r²SCAN gives NaAgPdSe2 (Cmc2_1, orthorhombic) a formation energy relative to the convex hull of 20 meV atom⁻¹, a cohesive energy of 3.21 eV per atom and a density ρ of 6.28 g/cm3.

r²SCAN+rVV10 predicts that CsTl2AcI6 (R3, rhombohedral) has a Cs 5p electron count per atom (filled states) of 6.0, a VBM-referenced center of mass of the occupied Cs 5p partial DOS of -7.74 eV, a Tl 6s electron count per atom (filled states) of 2.0, a VBM-referenced center of mass of the occupied Tl 6s partial DOS of -3.90 eV, a Tl 6p electron count per atom (filled states) of 0.9 and an Ac 6d electron count per atom (filled states) of 1.7.

r²SCAN+rVV10 with HSE06 band edges gives H at an interstitial site in kermesite (Sb2OS2) (remark: further charges may be stable) a transition level (1+/1−) above Ev of 1.88 eV and a transition level (1+/1−) below Ec of 0.08 eV.

r²SCAN with HSE06 band edges gives Li on Mg's site in La2MgTiO6 (P21/c) (in the growth that favours it most) (remark: further charges may be stable) a formation energy with the Fermi level at midgap of -0.38 eV.

r²SCAN with HSE06 band edges gives interstitial H in Al2Se3 (Cc) a transition level (1+/1−) above Ev of 1.37 eV and a transition level (1+/1−) below Ec of 1.52 eV.

HSE06 gives Co2Pt8ZnCd (I4/mmm) (at 5 GPa) a theoretical band gap Eg of 0.00 eV.

TM gives CuPdAu7 (P312, trigonal) a density of states N(E) averaged over approximately EF ± 0.4 eV of 0.325 states/eV per atom.

r²SCAN gives Gd3AlVS7 (P6_3, hexagonal) a bulk modulus B0 of 65 GPa.

r²SCAN gives Hf3ZnC2 (P6_3/mmc, hexagonal) an average QTAIM atomic volume of Hf of 13.0 Å3, an average QTAIM atomic volume of Zn of 23.6 Å3 and an average QTAIM atomic volume of C of 13.9 Å3.

HSE06 predicts that C12H12N10NiO4S2 (P-1, triclinic) has a theoretical lowest direct bandgap of 3.58 eV.

MACE-MPA-0+D3(BJ) (machine-learned potential) predicts that Lu4Sc2IrO12 (P1, triclinic) has a formation energy from the elements of -3.26 eV per atom.

r²SCAN predicts that WCoRh2 (Amm2, orthorhombic) has a Drude plasma frequency of 3.01 eV, a root-mean-square Fermi velocity of 3.22 ×10⁵ m/s, a ρλ of 19.3 ×10⁻¹⁶ Ω m², a minimum plasma frequency of 2.55 eV, a largest principal plasma frequency of 3.50 eV and a best-axis ρλ of 12.9 ×10⁻¹⁶ Ω m².

HSE06 + SOC predicts that holes in the valence band of Zn2SiSe4 (I-42m, tetragonal) has a thermoelectric power at 600 K and a carrier density of 1e+18 cm⁻³ of 763 uV/K, a thermoelectric power at 600 K and a carrier density of 1e+19 cm⁻³ of 564 uV/K, a thermoelectric power at 600 K and a carrier density of 1e+20 cm⁻³ of 368 uV/K and a thermoelectric power at 600 K and a carrier density of 1e+21 cm⁻³ of 180 uV/K.

r²SCAN predicts that LiBiS2 (R-3m) has a formation energy relative to the convex hull of 0.0 meV atom⁻¹, a cohesive energy of 3.29 eV per atom, a density ρ of 5.40 g/cm3 and a ΔEf with SOC of -0.759 eV per atom.

r²SCAN gives Zn2GaAl8 (C2/m, monoclinic) a density of states at the Fermi level of 0.35 per eV per atom.

r²SCAN gives Zr3Au2Ga4 (C2/m) a density of states at the Fermi energy including spin-orbit interaction of 0.44 per eV per atom.

r²SCAN predicts that Cu2Au6Ge (C2/m, monoclinic) has an unscreened free-carrier plasma energy ħω_p of 5.89 eV, a minimum Drude plasma frequency over polarization directions of 5.43 eV, a quasi-static Q_LSPR (−ε1/ε2) at 633 nm of 1.1, an αs (opaque sample) of 25 %, a VLT (10 nm film) of 33 % and an energy width ΔE of the hyperbolic window of 0.00 eV.

HSE06 gives SrHCl (P4/nmm, tetragonal) a theoretical lowest direct bandgap of 5.08 eV and a bandgap calculated with spin–orbit coupling (SOC) of 5.08 eV.

r²SCAN gives ordered Cs0.5Li0.5I (P4/nmm, tetragonal) (-1.5% uniaxial deformation along [001]) an E_strain of 0.760 meV atom⁻¹ and a σ (uniaxial, tension positive) of -0.392 GPa.

HSE06 predicts that 4H-AlN (P63mc) has a clamped-ion dielectric permittivity ε(∞) of 4.18, a refr. index of 2.04, a double refraction of 0.023, a reflectance in the transparent region below the gap of 0.118 and a high-frequency polarizability α∞ of 2.56 Å³ per formula unit. When AlN (phase not stated) is measured, the refractive index is 2.2 (visible light). When AlN (zinc blende, F-43m) is measured, the electronic permittivity is 4.2.

r²SCAN+rVV10 predicts that NiCoSe4 (C2/m, monoclinic) has a modulus of rigidity of 26.6 GPa, a Young's modulus (Y) of 70.1 GPa, a Poisson's coefficient ν of 0.32, a density ρ of 6.71 g/cm3, a bulk modulus of 53.9 GPa and a universal anisotropy index A^U of 1.9.

PET-OMat-S (machine-learned potential) predicts that HfMo4N4 (I4/m, tetragonal) (remark: without LO-TO splitting) has a highest Γ-point phonon frequency of 586 cm^-1.

r²SCAN predicts that Ti2TaZn2 (I4/mmm, tetragonal) has a density ρ of 8.42 g/cm3.

r²SCAN+U gives CoPdTeO6 (P-31c, trigonal) (temp. 300 K) a κ_lat (a axis) of 17 W m⁻¹ K⁻¹, a LTC along the b-axis of 17 W m⁻¹ K⁻¹ and a κph ∥ c of 8.3 W m⁻¹ K⁻¹.